First-principles data

Formula, Symmetry, Theory, Remark, net magnetic moment μ [Bohr magnetons per atom]
CuAlGe₂As₄, I4̄, r2SCAN, -, 0.00
Na₂PtBr₄, I4/m, rev-vdW-DF2, -, 0.00
NaF, Pm3̄m, r2SCAN, -, 0.00
LiBa₆SbN₂, P6̄m2, r2SCAN+rVV10, the magnetic order is undecided, 0.11
TlAuZrTe3, Cmc21, r2SCAN, -, 0.00
TcRh₃, R3̄m, r2SCAN, -, 0.00
half-Heusler HfPtGe, -, r2SCAN, -, 0.00
CsAs₃F₁₀, Cm, r2SCAN, -, 0.00
TaSeS, P6₃mc, r2SCAN, the magnetic order is undecided, 0.25
Ir3SeBr7, P3m1, r2SCAN+rVV10, -, 0.00
CsCuS, Cmcm, r2SCAN+rVV10, -, 0.00
HgCd₂O₃, C2, r2SCAN, -, 0.00
NbO₂Cl, Ama2, r2SCAN+rVV10, -, 0.00
CsNbO₃, I4/mmm, r2SCAN+rVV10, -, 0.00
NaLi₂LaH₆, Fm3̄m, PBE, -, 0.00
Na2CaZrF8, I-4, PBE0, -, 0.00